formula; symmetry; system; experiment; theory; remark; result
Mg14CrVO16; Pmmm; -; -; r2SCAN+U; -; "linear pressure coefficient of E_g -9.7 meV/GPa; calculated band gap volume deformation potential 1.62 eV; d ln M/d ln V 0.16; K 167 GPa"
TlNbSe2; P-6m2; -; -; DFT (r2SCAN); -; "crystallographic density D_x 8.18 g cm⁻³; decomposition energy (negative if stable) -13 meV per atom; cohesive energy per atom 4.25 eV atom⁻¹; D(E_F) 0.32 per eV per atom"
Y7Cu16Sc8GaTe32; P1; -; -; HSEsol; -; calculated E_gap 0.81 eV
Zr4Pd2N; Fd-3m; -; -; DFT (r2SCAN); -; bulk elastic modulus 164 GPa
BaBeSiO4; Cm; -; -; DFT (r2SCAN); -; "crystallographic density D_x 4.14 g cm⁻³; decomposition energy (negative if stable) 8 meV per atom; cohesive energy per atom 6.31 eV atom⁻¹"
tau-MnAl; P4/mmm; vanadium-on-Al substitution, 1 in 16; -; DFT (r2SCAN); doubtful; "cell length a 2.734 Å; unit-cell edge length c 3.582 Å; average bond length at the dopant site (12 nearest neighbors) 2.664 Å; ΔV/V (per-atom volumes) -0.073 %"
argyrodite Cu8SiSe6; Pmn21; -; Cu8SiSe6 (phase not stated): density = 6.27 g/cm³ (theoretical density from X-ray cell); DFT (r2SCAN); -; crystallographic density D_x 6.31 g cm⁻³
HfMo2Se2Te4; P3m1; -; -; rVV10; -; formation energy from the elements -0.47 eV atom⁻¹
Y2RhSi; Amm2; -; -; DFT (r2SCAN); -; "unscreened plasma energy of the conduction electrons 2.97 eV; smallest principal Drude plasma energy ħω_p 2.12 eV; lowest plasmon energy 14.74 eV; Q_LSP (−ε′/ε″) at 633 nm 0.27; solar absorptivity of the opaque material 41 %; luminous transmittance of a 10 nm thick film 26 %"
Y2Ni2Al; Immm; -; -; DFT-PBEsol; without LO-TO splitting; highest optical phonon frequency at Γ 307 cm^-1
BaAu2Te2; I41/amd; -; -; HSE06 + spin-orbit coupling; -; intrinsic electron or hole concentration at 900 K 1.8e+15 per cm³
CoNi3; Pmm2; -; -; DFT (r2SCAN); -; formation energy from the elements 0.02 eV atom⁻¹